- Pr2(CO3)3 in I213: DFT-r2SCAN V/N 15 Å3/atom
- LaAu2Al2 in P4/nmm: DFT-r2SCAN elastic stiffness C11 167 GPa, elastic stiffness C12 54.2 GPa, elastic stiffness C13 85.1 GPa, elastic stiffness C33 148 GPa, elastic stiffness C44 50.0 GPa, elastic stiffness C66 31.8 GPa
- Cu3ZrSi2 in C2/m: DFT-r2SCAN volume-normalized absorption cross section of a small nanosphere in water (400–700 nm) 13 μm²/μm³, volume-normalized absorption cross section of a small nanosphere in water (700–1350 nm) 6.1 μm²/μm³
- Cd2PbSSe2 in Cm, with the lattice vectors of HgCd2SSe2: DFT-HSE06 ⟨dNN⟩ 2.561 Å, avg. NN distance at the Pb site (4 neighbors) 2.840 Å
- Sr3Al2Ge2 in Immm: DFT-r2SCAN electric field gradient Vzz at Al -1.20 ×10²¹ V/m², ηQ(Al) 0.34, Al quadrupolar coupling magnitude 4.25 MHz, highest nuclear quadrupole resonance frequency of aluminum 1.25 MHz, electric field gradient Vzz at Ge -1.66 ×10²¹ V/m², ηQ(Ge) 0.13
- Ga2InLa2 in C2/m: DFT-r2SCAN ΔHf -0.7 eV per atom
- ScLiTe2 in R-3m: DFT-PBEsol (remark: doubtful) ⟨ε∞⟩ 11.74, direction-averaged n(0) 3.426
- AuRuZr2 in P4/mmm: DFT-r2SCAN Im ε_inter at ħω = 3 eV 13, Im ε_inter at ħω = 5 eV 11
- IrNbSi in F-43m: DFT-PBEsol (remark: doubtful) ε(0) 30
- Pd13B2 in P-1: DFT-r2SCAN bulk modulus K 173 GPa
- TiZnN2 in P-4m2, treated as non-magnetic: DFT-r2SCAN ΔHf -1.0 eV per atom
- BeRbAsO4 in Pna2_1: DFT-r2SCAN electric field gradient Vzz at Rb 5.54 ×10²¹ V/m², ηQ(Rb) 0.84, Rb quadrupolar coupling magnitude 17.9 MHz, highest nuclear quadrupole resonance frequency of rubidium 9.94 MHz, electric field gradient Vzz at Be 0.106 ×10²¹ V/m², ηQ(Be) 0.36
- ZnLi2SiS2Te2 in C2: SG4 theoretical min. direct gap 1.795 eV
- alpha-GaAgO2 in R-3m, uniaxially strained by +2% along [11-20]: DFT-r2SCAN lowest zone-centre optic mode frequency (negative when imaginary) 81.23 cm^-1
- hexagonal ZrP in P63/mmc: DFT-r2SCAN electric field gradient Vzz at Zr -3.24 ×10²¹ V/m², ηQ(Zr) 0.00, Zr quadrupolar coupling magnitude 13.8 MHz, highest nuclear quadrupole resonance frequency of zirconium 4.13 MHz
- VZr8 in I4/mmm, (001)-plane biaxial strain: +1.5%: DFT-r2SCAN (remark: doubtful) energy difference ΔE with respect to the unstrained lattice 4.508 meV per atom
- AgC6F5 in Cmcm, [001]–[100] shear strain: +2.25%: HSE06+D3 average electron effective mass 1.47 m0
- Cu2La2O2TeS in P4mm, O monovacancy: DD-RSH-CAM (remark: further charges may be stable) double donor level (+/2+) above Ev 0.73 eV, double donor level (+/2+) below Ec 1.86 eV, donor level (0/+) above Ev 1.73 eV, donor level (0/+) below Ec 0.85 eV
- fcc Pt(111)/vacancy-ordered double perovskite Cs2ZrCl6(111) interface: r2SCAN+rVV10 with HSE06 band edges (remark: this method failed a lab check: a barrier's change between two metals on one substrate) n-type barrier height 1.98 eV, p-type barrier height 2.95 eV
- InSbTe3 in R3m: r2SCAN+rVV10 theoretical bandgap in the monolayer limit 0.45 eV, theoretical minimum vertical band gap of the free-standing layer 1.16 eV, theoretical SOC-included band gap Eg of the monolayer 0.40 eV
- Sn0.61Ga0.22Zn0.17O1.72 glass: DFT-r2SCAN (remark: a learned potential made the glass) εs 14.621
- gammaII-FeLi2SiO4: r2SCAN+U electric field gradient Vzz at Li 0.074 ×10²¹ V/m², ηQ(Li) 0.49, Li quadrupolar coupling magnitude 0.071 MHz, highest nuclear quadrupole resonance frequency of lithium 0.037 MHz, electric field gradient Vzz at Fe 11.3 ×10²¹ V/m², ηQ(Fe) 1
- Na2AlGaTe4 in I-42m: DFT-r2SCAN V/N 29 Å3/atom
- Pb2V2O11Se2 in P-1: BEEF-vdW theoretical minimum direct energy gap 2.53 eV